{"formula": "hexagonal Au2 In3 Rh1 Y3", "sg": "P-62m", "xc": "PBEsol + SOC", "root-mean-square Fermi velocity [×10⁶ m/s]": 0.39, "logarithmic moment ωln of the Eliashberg function [meV]": 8.5, "Allen–Dynes root-mean-square phonon frequency ω2 [meV]": 12, "product λ⟨ω²⟩ of electron-phonon coupling strength and mean-square phonon energy [meV²]": 67, "phonon energy at 50% of the integrated e-ph coupling strength λ [meV]": 9.5, "high-energy cut-off of the phonon spectrum [meV]": 25}
{"formula": "tetragonal Co1 Si3 Tb1", "sg": "I4mm", "xc": "r2SCAN meta-GGA", "root-mean-square Fermi velocity [×10⁶ m/s]": 0.59, "logarithmic moment ωln of the Eliashberg function [meV]": 24, "Allen–Dynes root-mean-square phonon frequency ω2 [meV]": 30, "product λ⟨ω²⟩ of electron-phonon coupling strength and mean-square phonon energy [meV²]": 310, "phonon energy at 50% of the integrated e-ph coupling strength λ [meV]": 24, "high-energy cut-off of the phonon spectrum [meV]": 53}
{"formula": "monoclinic C3 Ti4", "sg": "C2/m", "xc": "r2SCAN meta-GGA", "root-mean-square Fermi velocity [×10⁶ m/s]": 0.36, "logarithmic moment ωln of the Eliashberg function [meV]": 41, "Allen–Dynes root-mean-square phonon frequency ω2 [meV]": 49, "product λ⟨ω²⟩ of electron-phonon coupling strength and mean-square phonon energy [meV²]": 800, "phonon energy at 50% of the integrated e-ph coupling strength λ [meV]": 37, "high-energy cut-off of the phonon spectrum [meV]": 85}
{"formula": "tetragonal Ba1 Ga6 Zn1", "sg": "P4/mmm", "xc": "r2SCAN meta-GGA", "root-mean-square Fermi velocity [×10⁶ m/s]": 0.96, "logarithmic moment ωln of the Eliashberg function [meV]": 11, "Allen–Dynes root-mean-square phonon frequency ω2 [meV]": 14, "product λ⟨ω²⟩ of electron-phonon coupling strength and mean-square phonon energy [meV²]": 96, "phonon energy at 50% of the integrated e-ph coupling strength λ [meV]": 11, "high-energy cut-off of the phonon spectrum [meV]": 27}
{"formula": "tetragonal Ho2 Pb1 Pd2", "sg": "P4/mbm", "xc": "r2SCAN meta-GGA", "root-mean-square Fermi velocity [×10⁶ m/s]": 0.59, "logarithmic moment ωln of the Eliashberg function [meV]": 8.4, "Allen–Dynes root-mean-square phonon frequency ω2 [meV]": 10, "product λ⟨ω²⟩ of electron-phonon coupling strength and mean-square phonon energy [meV²]": 40, "phonon energy at 50% of the integrated e-ph coupling strength λ [meV]": 9.0, "high-energy cut-off of the phonon spectrum [meV]": 21}
{"formula": "cubic Bi2 Pd3 S2", "sg": "I213", "xc": "PBEsol + SOC", "root-mean-square Fermi velocity [×10⁶ m/s]": 0.46, "logarithmic moment ωln of the Eliashberg function [meV]": 8.1, "Allen–Dynes root-mean-square phonon frequency ω2 [meV]": 13, "product λ⟨ω²⟩ of electron-phonon coupling strength and mean-square phonon energy [meV²]": 64, "phonon energy at 50% of the integrated e-ph coupling strength λ [meV]": 7.4, "high-energy cut-off of the phonon spectrum [meV]": 40}
{"formula": "monoclinic In3 La3 Rh2", "sg": "C2/m", "xc": "r2SCAN meta-GGA", "root-mean-square Fermi velocity [×10⁶ m/s]": 0.41, "logarithmic moment ωln of the Eliashberg function [meV]": 9.2, "Allen–Dynes root-mean-square phonon frequency ω2 [meV]": 11, "product λ⟨ω²⟩ of electron-phonon coupling strength and mean-square phonon energy [meV²]": 56, "phonon energy at 50% of the integrated e-ph coupling strength λ [meV]": 9.2, "high-energy cut-off of the phonon spectrum [meV]": 25}
{"formula": "Ti3SiC2", "sg": "P63/mmc", "xc": "r2SCAN meta-GGA", "root-mean-square Fermi velocity [×10⁶ m/s]": 0.48, "logarithmic moment ωln of the Eliashberg function [meV]": 29, "Allen–Dynes root-mean-square phonon frequency ω2 [meV]": 40, "product λ⟨ω²⟩ of electron-phonon coupling strength and mean-square phonon energy [meV²]": 630, "phonon energy at 50% of the integrated e-ph coupling strength λ [meV]": 34, "high-energy cut-off of the phonon spectrum [meV]": 88}
{"formula": "tetragonal Cu1 Ho1 Sb2", "sg": "P4/nmm", "xc": "r2SCAN meta-GGA", "root-mean-square Fermi velocity [×10⁶ m/s]": 0.87, "logarithmic moment ωln of the Eliashberg function [meV]": 9.3, "Allen–Dynes root-mean-square phonon frequency ω2 [meV]": 12, "product λ⟨ω²⟩ of electron-phonon coupling strength and mean-square phonon energy [meV²]": 62, "phonon energy at 50% of the integrated e-ph coupling strength λ [meV]": 11, "high-energy cut-off of the phonon spectrum [meV]": 22}